TlCu$_{4}$S$_{3}$ (space group P4/mmm, no. 123) by r2SCAN → cell volume V 139.9 Å³, number of atoms in the cell 8
MoWZr$_{2}$S$_{8}$ (space group P3m1, no. 156) by r2SCAN+D3(BJ) → cell volume V 240.8 Å³, number of formula units Z 1